DFT results

According to r²SCAN+rVV10, the R-3m YOF(0001)/P-3m1 CaCd2As2(0001) interface has a work of separation W_sep of 0.362 J m⁻², a shortest interatomic distance across the interface of 2.66 Å and a potential step due to the interface dipole of -0.487 eV.
At the r2SCAN level, CoNi2Rh (Ama2, No. 40) shows an average Co Bader charge of 0.28 e, an average Ni Bader charge of 0.04 e and an average Rh Bader charge of -0.36 e.